LAK gives Pb$_{3}$SnS$_{4}$ [P4/mmm, #123] a unit-cell volume (8 atoms) of 221.5 Å³.
r²SCAN predicts that W$_{6}$Mo [Fmmm, #69] has a cell volume V of 444.5 Å³, a number of atoms in the cell of 28 and a volume per atom of 15.88 Å³.
MACE-MPA-0 (machine-learned potential) gives Fe6Ni2As3P [Pm] a unit-cell volume of 146.7 Å³ and a number of formula units Z of 1.
GGA-PBEsol gives SnSi$_{2}$ [Fm$\bar{3}$m, #225] a unit cell volume (Z = 4) of 270.6 Å³.
EAM (force field) predicts that TaW$_{4}$Mo [P$\bar{3}$m1, #164] has a unit cell volume (6 atoms) of 96.94 Å³ and a volume per atom of 16.16 Å³.
r²SCAN gives YTcGeSi [Cmcm, #63] a cell volume V (Z = 4) of 298.9 Å³.
r²SCAN gives calcite-type InBO$_{3}$ [R$\bar{3}$c, #167] a cell volume (hexagonal axes, Z = 6) of 315.0 Å³.
r2SCAN+rVV10 gives InGe2Bi [I-42d] a unit cell volume of 486.1 Å³ and a number of formula units Z of 4.
PET-OMat-S (machine-learned potential) predicts that MgIn$_{2}$TiN$_{4}$ [P$\bar{6}$m2, #187] has a cell volume V of 109.1 Å³ and a number of formula units Z of 1.
r²SCAN predicts that HfSi$_{7}$ [Fm$\bar{3}$m, #225] has a unit cell volume of 472.3 Å³ and a number of formula units Z of 4.
HSEsol predicts that Al$_{2}$NP [R3m, #160] has a conventional cell volume (hexagonal axes, Z = 3) of 176.7 Å³.
GGA-PBEsol predicts that ZrSi2O6 [C2] has a cell volume V of 280.6 Å³, a number of atoms in the cell of 18 and a volume per atom of 15.59 Å³.